Computed values

| formula | symmetry | method | result |
|---|---|---|---|
| palladium | No. 225 | optB88-vdW | cell volume 61.74 Å³; number of atoms in the cell 4 |
| CaTi2SnO6 | Amm2 | DFT (r2SCAN) | cell volume (20 atoms) 256.6 Å³; volume per atom 12.83 Å³ |
| Ca2NbN2 | No. 160 | r²SCAN+rVV10 | cell volume (hexagonal axes) 238.9 Å³; number of formula units Z 3 |
| Lu3CuAg2O6 | No. 12 | DFT (r2SCAN) | cell volume (24 atoms) 365.6 Å³ |
| HfPdIn2 | P4/mmm | DFT (r2SCAN) | cell volume (Z = 1) 77.49 Å³ |
| Na4HgSb2 | No. 166 | r²SCAN+rVV10 | cell volume (hexagonal axes) 693.8 Å³; number of atoms in the cell 21 |
| B2 ErZn | - | DFT (PBEsol) | cell volume 43.06 Å³; number of atoms in the cell 2 |
| HfCoGe | Pnma | DFT (r2SCAN) | cell volume 178.5 Å³; number of formula units Z 4 |